First-principles data

[r²SCAN] tetragonal Hf2Pt2Cu2InAl in P-4m2, tetragonal: absorption of a small sphere in water (400 to 700 nm) = 14 μm²/μm³, absorption of a small sphere in water (700 to 1350 nm) = 3.3 μm²/μm³